First-principles data

Within HSEsol, Cu7In8NaTe16 [I-4, tetragonal] is found to have a cell volume V (64 atoms) of 1933 Å³ and a volume per atom of 30.21 Å³.
InAlSe2 [Cc] was studied in mBEEF, where its unit-cell volume equals 451.7 Å³ and its number of atoms in the cell equals 16.
Within r2SCAN, CCrN2Nb2 [Immm, orthorhombic] is found to have a unit cell volume of 124.8 Å³, a number of atoms in the cell of 12 and a volume per atom of 10.40 Å³.
Within HISS, Pd3SeTe3 [Cm, monoclinic] is found to have a cell volume (14 atoms) of 310.6 Å³.
S2Se2SnTi [Imm2, orthorhombic] was studied in PBEsol, where its volume of the conventional unit cell (24 atoms) equals 549.1 Å³.
Within PBEsol, Al3CuNiRu [P4mm, tetragonal] is found to have a cell volume V (Z = 1) of 75.91 Å³.
Within r²SCAN+rVV10, AsSbSe3 [P21/c, monoclinic] is found to have a conventional cell volume of 550.4 Å³ and a number of formula units Z of 4.
Bi2Se5Tl2 [P-3m1, trigonal] was studied in rev-vdW-DF2, where its unit cell volume equals 253.6 Å³, its number of atoms in the cell equals 9 and its volume per atom equals 28.18 Å³.